Computed values

Calculations on NbW3Mo2C3 (space group #156) with PET-MAD-S 1.6 (machine-learned potential) yield a compression modulus of 276 GPa.
Calculations on RbIn5S8 (space group C2/m) with r²SCAN yield a theoretical band gap E_g of 1.9 eV.
Calculations on Sr2CePuN4 (space group #10) with r²SCAN yield an effective mass of electrons of 5.40 m_0.
With r²SCAN+SOC, we obtain for electron transport in CsCl-type RbBr (space group #221) a S (600 K, doping 1e+18 cm⁻³) of -440 μV/K, a S (600 K, doping 1e+19 cm⁻³) of -246 μV/K and a S (600 K, doping 1e+20 cm⁻³) of -89 μV/K.
Calculations on a (100) slab of (C2H6)(CH4)(HCl)2(PClF2) (space group #1) with r²SCAN+rVV10 (remark: perhaps lowered by a distortion) yield a specific surface energy of 0.1 J/m².
Calculations on Rh3Zn (space group #65) with r²SCAN yield an optical absorption per unit volume of a small spherical particle in water between 400 and 700 nm of 12 μm²/μm³ and an optical absorption per unit volume of a small spherical particle in water between 700 and 1350 nm of 2.0 μm²/μm³.
Calculations on LiP (space group #14) with r²SCAN+SOC (remark: The undoped crystal's own electrons and holes change the coefficient by 10 μV/K or more up to 10¹⁸ per cm³ at 900 K, and the second set's often at heavier doping and lower temperature too. Those values hang on the gap, and on giving electrons and holes the same relaxation time. r2SCAN usually makes a gap too narrow. HSE06 gives these bands a gap of 1.49 eV) yield an intrinsic conductivity per unit relaxation time (σ/τ) at T = 600 K of 0.00016 ×10¹⁸ per Ω m s and an intrinsic conductivity per unit relaxation time (σ/τ) at T = 900 K of 0.011 ×10¹⁸ per Ω m s.
With r²SCAN, we obtain for RhPdAuSn (space group Pmmm) a mean atomic volume of 16 Å³ per atom.